InAcLi₂S₄ (I4̄2m) by r2SCAN with spin–orbit coupling => r2SCAN gap with the coupling 2.90 eV
MgCdS2 (Pmn21) by r2SCAN with spin–orbit coupling => r2SCAN gap with the coupling 2.27 eV